r²SCAN+rVV10 run on Ba1 Bi1 Pd2 Sb1 (P2_1/m, no. 11) finished: average Bader volume of Ba = 26.2 Å^3, average Bader volume of Pd = 22.5 Å^3, average Bader volume of Bi = 27.7 Å^3, average Bader volume of Sb = 26.2 Å^3
r²SCAN run on Cr1 Fe1 O6 Te1 (Cmmm, no. 65) finished: density ρ = 5.80 g/cm3, E_hull (compound itself excluded from the hull) = 2 meV per atom, cohesion energy = 4.70 eV per atom
r²SCAN+rVV10 run on inverse perovskite Sr3GeO (Pnma, no. 62) finished: nearest-neighbour Sr–O distance = 2.54 Å, nearest-neighbour Sr–Ge distance = 3.18 Å
r²SCAN+rVV10 run on Cs4 Hf1 Te4 (I-42m, no. 121) finished: electric field gradient Vzz at Cs = 4.53 ×10²¹ V/m², cesium electric field gradient (EFG) asymmetry parameter = 0.06, Cs quadrupolar coupling constant CQ (absolute value) = 0.376 MHz, highest NQR transition frequency for Cs = 0.080 MHz, electric field gradient Vzz at Hf = -0.74 ×10²¹ V/m², hafnium electric field gradient (EFG) asymmetry parameter = 0.00
EAM (force field) run on FeCo3Pd3 (R3m) (remark: without LO-TO splitting) finished: maximum zone-center phonon frequency (no LO-TO splitting) = 267 1/cm
r²SCAN run on Mg3 Ni2 Sn1 (Fd-3m, no. 227) finished: average Bader charge of Mg = 1.43 e, average Bader charge of Ni = -1.90 e, average Bader charge of Sn = -0.50 e
r²SCAN run on Ba2CuF6 (Cmce) finished: nearest-neighbour Cu–F distance = 1.88 Å, nearest-neighbour Ba–F distance = 2.60 Å
HSE06 run on Np1 O3 Ra1 (Imma, no. 74) finished: theoretical min. direct gap = 3.76 eV
r²SCAN+rVV10 run on ordered CdTe0.5Se0.5 (R3m, no. 160), (11-20) slab, Cd2TeSe-terminated, with Cd2TeSe beneath, from the bulk band edges finished: surface ionization potential (IP) = 5.47 eV
r²SCAN run on Mg1 Pt2 (I4_1/amd, no. 141) finished: reflectance (λ = 450 nm) = 56 %, reflectance (λ = 550 nm) = 61 %, reflectance (λ = 633 nm) = 66 %, reflectance (λ = 650 nm) = 67 %
r²SCAN+rVV10 with HSE06 band edges run on P-4m2 CdZnTe2(100) [zincblende (110)] on Pnma Bi2S3(100) finished: valence band offset (CdZnTe2 relative to Bi2S3) = 0.91 eV
HSE06 run on Ba5Co4MnO14 (P21) finished: largest absolute integrated magnetization in any Co atomic sphere = 3.00 μ_B, largest absolute integrated magnetization in any Mn atomic sphere = 2.60 μ_B, largest absolute integrated magnetization in any O atomic sphere = 0.54 μ_B
r²SCAN+U run on Cs1 O8 V2 W1 (P-3m1, no. 164) finished: O 2p electron count per atom (filled states) = 4.8, O 2p-band center vs. EF (occupied states) = -4.76 eV
r²SCAN run on Mg2Au4ZnSn (R-3m) finished: CIELAB lightness = 91, a* coordinate in CIELAB color space = -1, CIELAB b* = 0.00, metric chroma C*ab = 1
r²SCAN run on Pd1 Ti8 Zn3 (P4/mmm, no. 123) finished: nearest-neighbour Ti–Pd distance = 2.74 Å, nearest-neighbour Ti–Zn distance = 2.74 Å
Meep, on r²SCAN with the gap of HSE06 run on Nb2 O15 Sr4 Ti3 (R-3m, no. 166) finished: efficiency of one zone of a flat lens at a wavelength of 633 nm = 45 %